Simulation summary

r2SCAN gives Pd6AlSe2 (I4mm) an unscreened plasma frequency of 2.83 eV, an rms electron group velocity at EF of 3.41 ×10⁵ m/s, a product of resistivity and mean free path of 22.2 ×10⁻¹⁶ Ω m², a smallest intraband plasma frequency of 1.98 eV, a maximum plasma frequency of 3.17 eV and an electrical resistivity times electron mean free path (ρ·λ) for transport along the best axis of 17.4 ×10⁻¹⁶ Ω m².
r2SCAN+rVV10 gives CsInAl2Cl8 (R-3) an energy spacing of the two uppermost valence bands of 1.16 eV.